{"compound": "Zr4VCr3Ge4", "space_group": "C2/m", "method": "DFT (r2SCAN)", "remark": "doubtful", "total magnetic moment per atom [μB/atom]": 0.05}
{"compound": "TlPrMo₂O₈", "space_group": "Pbcn", "method": "DFT (r2SCAN)", "mh* (∥ a) [mₑ]": 2.2, "m*h,∥c [mₑ]": 4.2}
{"compound": "ordered MoTe₀.₅Se₁.₅", "space_group": "P6̄m2", "method": "r2SCAN+rVV10", "shear modulus G [GPa]": 33.6, "E [GPa]": 81.6, "Poisson's ratio (μ)": 0.21, "theoretical density [g/cm^3]": 7.06, "bulk modulus B [GPa]": 37.4, "elastic anisotropy (universal index)": 3.4}
{"compound": "Ca₆CuZn", "space_group": "I4/mmm", "method": "DFT (r2SCAN)", "shear modulus G [GPa]": 14.0, "E [GPa]": 35.1, "Poisson's ratio (μ)": 0.26, "theoretical density [g/cm^3]": 2.35, "bulk modulus B [GPa]": 24.1, "elastic anisotropy (universal index)": 0.21}
{"compound": "Ga₂S₃", "space_group": "I4₁md", "method": "DFT (PBEsol)", "static dielectric constant κ": 7.8, "experimental value": "Ga2S3 (γ, F-43m): static permittivity 7.5 (298 K, infrared reflectivity)"}
{"compound": "Sc3GeN", "space_group": "Cmcm", "method": "DFT (r2SCAN)", "transition temperature Tc calculated with μ* set to 0.10 [K]": 0.13, "transition temperature Tc calculated with μ* set to 0.16 [K]": 0.00}
{"compound": "NiHf", "space_group": "R3̄m", "method": "PBEsol+DMFT", "computed E_gap [eV]": 0.00}
{"compound": "Zr₂Ni₃Si", "space_group": "R3̄m", "method": "DFT (r2SCAN)", "Fermi-level DOS projected onto Zr 4d orbitals (per eV per Zr atom)": 1.16, "Fermi-level DOS projected onto Ni 3d orbitals (per eV per Ni atom)": 0.74, "Fermi-level DOS projected onto Si 3p orbitals (per eV per Si atom)": 0.19}